## Al₂Cr₄Se₉ (P-3c1, #165)
r²SCAN shifted to the HSE06 gap results
theoretical optical absorption onset relative to E_g: 0.56 eV
lowest photon energy with direct absorption coefficient α_dir ≥ 10 μm⁻¹: 1.59 eV
589 nm absorption coefficient due to k-conserving transitions: 25 per μm
ideal solar cell efficiency for a 0.5 μm thick absorber with direct absorption only: 15.1 %

## Ba₃CuSb₂O₉ (C2/m, #12)
r²SCAN shifted to the HSE06 gap results
theoretical optical absorption onset relative to E_g: 0.26 eV
lowest photon energy with direct absorption coefficient α_dir ≥ 10 μm⁻¹: 3.02 eV
589 nm absorption coefficient due to k-conserving transitions: 1.3 per μm
ideal solar cell efficiency for a 0.5 μm thick absorber with direct absorption only: 17.2 %